Simulation summary

| Compound | Space group | Functional | LSPR quality factor −ε′/ε″ (λ = 633 nm) | Solar absorptivity of the opaque material [%] | Daylight transmission at 10 nm thickness [%] | Spectral extent of optical hyperbolicity [eV] | Interband ε2 averaged over 800–2500 nm |
|---|---|---|---|---|---|---|---|
| SnGe4Te5 | Immm | r²SCAN+rVV10 | 0.88 | 23 | 9 | 0.00 | 81 |
| rhombohedral YScSeS | R3m, No. 160 | DFT-r2SCAN | 0.59 | 48 | 49 | 0.00 | 36 |